Calculated properties

- PtCoO2 (space group R-3m), +1.5% biaxial strain in the (0001) plane: CHGNet 0.3.0 (machine-learned potential) E_strained − E_unstrained 3.775 meV atom⁻¹, mean in-plane normal stress in the tension-positive convention 3.237 GPa
- delafossite ScCuO2 (space group R-3m), +2% biaxial strain in the (10-10) plane: PBEsol E_strained − E_unstrained 9.841 meV atom⁻¹, mean in-plane normal stress in the tension-positive convention 6.310 GPa
- beta-PdCu, +3% biaxial strain in the (110) plane, other dimensions held: PET-OMAD-S (machine-learned potential) E_strained − E_unstrained 25.49 meV atom⁻¹, mean in-plane normal stress in the tension-positive convention 9.659 GPa
- antifluorite disodium telluride, +1.6% uniaxial strain along [110]: PET-OMat-S (machine-learned potential) E_strained − E_unstrained 0.680 meV atom⁻¹, uniaxial tensile stress (negative in compression) 0.409 GPa
- indium mononitride, +2.4% biaxial strain in the (0001) plane: PET-OMat-S (machine-learned potential) E_strained − E_unstrained 12.68 meV atom⁻¹, mean in-plane normal stress in the tension-positive convention 5.206 GPa
- B1 barium monoselenide, +2% biaxial strain in the (001) plane: PBE E_strained − E_unstrained 7.591 meV atom⁻¹, mean in-plane normal stress in the tension-positive convention 1.521 GPa
- zinc-blende BeSe (space group F-43m), -2.25% biaxial strain in the (001) plane: PET-MAD-S 1.6 (machine-learned potential) E_strained − E_unstrained 7.853 meV atom⁻¹, mean in-plane normal stress in the tension-positive convention -3.387 GPa
- AlB2-type ScB2 (space group P6/mmm), +0.8% biaxial strain in the (10-10) plane: CHGNet 0.3.0 (machine-learned potential) E_strained − E_unstrained 1.269 meV atom⁻¹, mean in-plane normal stress in the tension-positive convention 2.741 GPa
- B₂NP (space group P4̄m2), +4.5% uniaxial strain along [001], other dimensions held: GFN1-xTB (tight binding) E_strained − E_unstrained 24.52 meV atom⁻¹, uniaxial tensile stress (negative in compression) 19.25 GPa
- Cd₅SSe₄ (space group R3m), +1% biaxial strain in the (001) plane: Stillinger-Weber (force field) E_strained − E_unstrained 1.955 meV atom⁻¹, mean in-plane normal stress in the tension-positive convention 1.144 GPa
- ringwoodite (dimagnesium silicate), +0.8% uniaxial strain along [001]: PET-OMAD-S (machine-learned potential) E_strained − E_unstrained 0.478 meV atom⁻¹, uniaxial tensile stress (negative in compression) 1.995 GPa
- SnSSe (space group P2/m), +2% uniaxial strain along [001]: MACE-MPA-0+D3(BJ) (machine-learned potential) E_strained − E_unstrained 2.896 meV atom⁻¹, uniaxial tensile stress (negative in compression) 1.926 GPa